{"formula": "ZrTi₂PdO", "sg": "I4/mcm", "xc": "DFT-r2SCAN", "unit cell volume [Å³]": 294.2, "number of formula units Z": 4}
{"formula": "Sc₂PdAg", "sg": "P4/mmm", "xc": "r2SCAN+rVV10", "unit cell volume (Z = 1) [Å³]": 75.00}
{"formula": "hexagonal CaAl₂O₄", "xc": "DFT-r2SCAN", "unit cell volume (Z = 6) [Å³]": 535.9}
{"formula": "AgCd₂GaSe₄", "sg": "I4̄", "xc": "DFT-r2SCAN", "unit cell volume [Å³]": 429.3, "number of formula units Z": 2}
{"formula": "LiMgNbO4", "sg": "P4322", "xc": "DFT-r2SCAN", "unit cell volume (Z = 4) [Å³]": 312.2}
{"formula": "Pb3MgNb2O9", "sg": "P-3m1", "xc": "revPBE", "unit cell volume (15 atoms) [Å³]": 207.6}
{"formula": "CaLaPd₂Sb₂", "sg": "P3̄m1", "xc": "DFT-PBEsol", "unit cell volume [Å³]": 143.8, "number of atoms in the cell": 6}
{"formula": "Sr₃PtAl₂InSi₂", "sg": "Amm2", "xc": "PET-OMAD-S (machine-learned potential)", "unit cell volume [Å³]": 404.6, "number of formula units Z": 2}
{"formula": "C18H14O2Se2", "sg": "P-1", "xc": "rVV10", "unit cell volume [Å³]": 382.8, "number of formula units Z": 1}
{"formula": "Sc2ZrGaO", "sg": "P4/mmm", "xc": "WC", "unit cell volume [Å³]": 81.10, "number of atoms in the cell": 5}
{"formula": "Ruddlesden–Popper Li₂La₂Ti₃O₁₀", "xc": "DFT-PBEsol", "unit cell volume (34 atoms) [Å³]": 386.3, "volume per atom [Å³]": 11.36}
{"formula": "ordered Sn₀.₂₅Ge₀.₇₅", "sg": "P3m1", "xc": "DFT (LDA)", "unit cell volume (8 atoms) [Å³]": 202.9}
{"formula": "Zn₂Hg₂SeTe₃", "sg": "P3m1", "xc": "DFT-r2SCAN", "unit cell volume [Å³]": 244.3, "number of formula units Z": 1, "volume per atom [Å³]": 30.53}
{"formula": "K3B6O10Br", "sg": "R3m", "xc": "HSE06+D3", "unit cell volume (hexagonal axes) [Å³]": 768.6, "number of atoms in the cell": 60}
{"formula": "Ni2RhAl3", "sg": "P4/mmm", "xc": "DFT-r2SCAN", "unit cell volume (6 atoms) [Å³]": 73.62}
{"formula": "Lu₃TlN", "sg": "Pm3̄m", "xc": "DFT-r2SCAN", "unit cell volume [Å³]": 100.9, "number of formula units Z": 1}
{"formula": "V₂O(AsO₄)", "sg": "C2/m", "xc": "DFT-r2SCAN", "unit cell volume (32 atoms) [Å³]": 383.7}
{"formula": "IrAsTe", "sg": "Pmn2₁", "xc": "MACE-MPA-0 (machine-learned potential)", "unit cell volume [Å³]": 126.4, "number of formula units Z": 2}
{"formula": "Co₂CuAl₃", "sg": "C2/m", "xc": "DFT-PBE", "unit cell volume [Å³]": 152.9, "number of formula units Z": 2}
{"formula": "InBi", "sg": "F4̄3m", "xc": "DFT-PBEsol", "unit cell volume (8 atoms) [Å³]": 303.6}
{"formula": "AgAlTe2", "sg": "I-42d", "xc": "optB88-vdW", "unit cell volume (Z = 4) [Å³]": 499.0}
{"formula": "V₅TaIr₂", "sg": "P4̄m2", "xc": "DFT-PBEsol", "unit cell volume [Å³]": 110.9, "number of atoms in the cell": 8, "volume per atom [Å³]": 13.86}
{"formula": "Ca₂MnAg₃Ge₄", "sg": "C222", "xc": "SevenNet-l3i5 (machine-learned potential)", "unit cell volume (20 atoms) [Å³]": 404.3}
{"formula": "AgSrLaTeO₆", "sg": "F4̄3m", "xc": "DFT-r2SCAN", "unit cell volume [Å³]": 569.2, "number of formula units Z": 4, "volume per atom [Å³]": 14.23}
{"formula": "Be3HgS3Se", "sg": "P3m1", "xc": "BLYP+U", "unit cell volume [Å³]": 149.3, "number of formula units Z": 1, "volume per atom [Å³]": 18.66}
{"formula": "ordered Mg₀.₂₅Cd₀.₂₅Hg₀.₅Se", "sg": "Pmm2", "xc": "r2SCAN+D3(BJ)", "unit cell volume (8 atoms) [Å³]": 224.7}
{"formula": "VTiSi₂C₄", "sg": "P3m1", "xc": "DFT-PBEsol", "unit cell volume [Å³]": 89.34, "number of formula units Z": 1, "volume per atom [Å³]": 11.17}
{"formula": "Ca₃In₂O₆", "sg": "Pmc2₁", "xc": "r2SCANh", "unit cell volume (44 atoms) [Å³]": 579.5, "volume per atom [Å³]": 13.17}
{"formula": "TlAgTi₂V₂O₁₀", "sg": "Pna2₁", "xc": "r2SCAN+U", "unit cell volume (64 atoms) [Å³]": 954.2}
{"formula": "W₂Co₂CuAl₃", "sg": "Pmmm", "xc": "PET-OMat-S (machine-learned potential)", "remark": "doubtful: it relaxed to a cell whose proportions differ from the given one's by over 8%", "unit cell volume (Z = 1) [Å³]": 108.0}
{"formula": "NaCrTcO4", "sg": "Pm", "xc": "r2SCAN+U", "unit cell volume (14 atoms) [Å³]": 170.0, "volume per atom [Å³]": 12.14}
{"formula": "Co₇Zn", "sg": "P6̄m2", "xc": "DFT-r2SCAN", "unit cell volume (8 atoms) [Å³]": 87.52, "volume per atom [Å³]": 10.94}